* D019 Al3Y: MS2 cell volume per atom 19.4 Å^3/atom
* Al8Cu4Ce [I4/mmm]: r2SCAN meta-GGA worst-axis resistivity scaling figure of merit ρ0 × λ 21.5 ×10⁻¹⁶ Ω m²
* Al2La [P63/mmc]: r2SCAN meta-GGA EFG Vzz (La) 3.27 ×10²¹ V/m², asymmetry parameter of the electric field gradient at La 0.00, absolute value of eQV_zz/h at the lanthanum nucleus 16.3 MHz, highest NQR transition frequency for La 3.49 MHz
* CaGeO3 perovskite [Pnma], +1% [001] uniaxial strain, lateral dimensions fixed: r2SCAN meta-GGA elastic strain energy 1.109 meV/atom, σ_uniaxial (tensile > 0) 3.417 GPa
* Fe2VC [Pna21]: DFT (PBEsol) net magnetic moment μ 0.28 Bohr magnetons per atom
* CdBiS2Br [C2/m]: r²SCAN + SOC Seebeck coefficient S of the undoped material at 900 K -167 μV/K
* NaAg2RuBr8 [P2/m]: r²SCAN+rVV10 exfoliation energy 15.2 meV/Å^2, exfoliation energy 69 meV/atom, ionization potential of the 2D sheet 6.56 eV, electron affinity EEA of the free-standing monolayer 6.47 eV
* TiN(001) deposited on A-type sesquioxide-type La2O3(0001): r²SCAN+rVV10 (remark: this method failed a lab check: a work of adhesion's change between two substrates) interface separation energy 0.91 J/m^2, Wad (capped at 2γ_metal) 0.91 J/m^2, Young's contact angle 119 °